- InSbO<sub>4</sub> [P2<sub>1</sub>/c]: r2SCAN splitting of the top two valence bands 0.27 eV
- TmAuGe [P6<sub>3</sub>mc], mobile electrons: r2SCAN + SOC (remark: The undoped crystal's own electrons and holes change the coefficient by 10 μV/K or more up to 10²¹ per cm³ at 300 K, up to 10²¹ at 600 K and up to 10²¹ at 900 K, and the second set's often at heavier doping and lower temperature too. Those values hang on the overlap, and on giving electrons and holes the same relaxation time. r2SCAN can close a real gap) Seebeck coefficient (1e+18 cm⁻³ doping, 600 K) -39 μV K⁻¹, Seebeck coefficient (1e+19 cm⁻³ doping, 600 K) -40 μV K⁻¹, Seebeck coefficient (1e+20 cm⁻³ doping, 600 K) -54 μV K⁻¹, Seebeck coefficient (1e+21 cm⁻³ doping, 600 K) -93 μV K⁻¹
- Cs4Pt3O3(TeO3)2 [P31m]: r2SCAN+rVV10 formation energy from the elements -1.16 eV/atom
- Sr<sub>2</sub>SiN<sub>2</sub> [Cmce]: r2SCAN interband imaginary permittivity ε″ at 3 eV 3.1, interband imaginary permittivity ε″ at 5 eV 4.4
- CrAu8 [I4/mmm]: r2SCAN number of 3d electrons per chromium atom in filled states 5.0, mean energy of the filled chromium 3d states measured from the Fermi level -1.50 eV, number of 5d electrons per gold atom in filled states 9.8, mean energy of the filled gold 5d states measured from the Fermi level -4.41 eV
- Y<sub>4</sub>AgZn [P4/mmm]: r2SCAN volume magnetization μ<sub>0M</sub> 0.16 T, spin polarization of the density of states at the Fermi level 14 %
- Ba<sub>3</sub>Bi<sub>2</sub>O<sub>6</sub> [I4/mmm]: r2SCAN band center of the strongest IR absorption 160 cm⁻¹, highest infrared intensity among the vibrational modes 5021 km/mol, total intensity of the IR-active modes 14275 km/mol, maximum polar LO phonon wavenumber 635 cm⁻¹
- CsBC<sub>4</sub>N<sub>4</sub> [I4<sub>1</sub>/a]: HSE06 computed largest energy gap near the Fermi level 7.940 eV, computed ε(lowest unoccupied) − ε(highest occupied) 7.940 eV
- La<sub>2</sub>MoO<sub>6</sub> [P2<sub>1</sub>/c]: r2SCAN phonon contribution to the Helmholtz free energy (T = 50 K) 59 meV/atom, phonon contribution to the Helmholtz free energy (T = 100 K) 57 meV/atom, phonon contribution to the Helmholtz free energy (T = 200 K) 45 meV/atom, phonon contribution to the Helmholtz free energy (T = 298 K) 25 meV/atom, phonon contribution to the Helmholtz free energy (T = 600 K) -74 meV/atom, phonon contribution to the Helmholtz free energy (T = 1000 K) -260 meV/atom
- Mg<sub>3</sub>PN<sub>3</sub> [P6<sub>3</sub>/mmc], constrained to the Mg<sub>3</sub>BN<sub>3</sub> lattice: r2SCAN bulk elastic modulus 128 GPa
- FeAl6 [Cmcm], at 600 K: r2SCAN (remark: metallic, and in good metals electrons carry most of the heat; by r2SCAN, their part is 18 W/(m K) at 300 K; the lattice part leaves out scattering by electrons, so may be too high) κ<sub>lat</sub> 2.3 W m⁻¹ K⁻¹, lattice contribution to thermal conductivity in the isotopically pure limit 2.3 W m⁻¹ K⁻¹, phonon thermal conductivity for a grain size of 100 nm 2.1 W m⁻¹ K⁻¹, thermal diffusivity due to phonons 0.84 mm²/s, isochoric heat capacity Cv 2.73 MJ/(m³ K), heat-capacity-weighted relative anharmonic linewidth (% of phonon frequency) 5.3
- AcAm<sub>3</sub>N<sub>4</sub> [Cmmm]: r2SCAN N spin moment magnitude (with SOC) 0.30 μ_B, total spin magnetization with SOC 17.49 μB per formula unit
- MgCr<sub>4</sub>Se<sub>8</sub> [F-43m], 300 K: r2SCAN phonon frequency at which cumulative κ<sub>lat</sub> reaches 50% of the total 32 cm⁻¹, phonon frequency at which cumulative κ<sub>lat</sub> reaches 90% of the total 84 cm⁻¹
- crystalline OsW on amorphous Al2O3 with 7 O/nm² between them: r2SCAN (remark: a learned potential made the glass) electrode work function (WF) after interface cleavage 5.574 eV, unrelaxed interfacial separation energy per unit area 1.411 J/m²
- Zr<sub>4</sub>Mo<sub>7</sub>Ge<sub>6</sub> [Im-3m]: MACE-MPA-0 (machine-learned potential) volume per atom 17.3 Å3/atom
- CrCo<sub>3</sub>Ni<sub>4</sub> [I4/mmm]: r2SCAN m(Cr) 1.87 μ_B, m(Ni) 0.61 μ_B